* amorphous C84Si9O7 at 2.307 g/cm³: r2SCAN+rVV10 (remark: a learned potential made the glass) pressure -3.3 GPa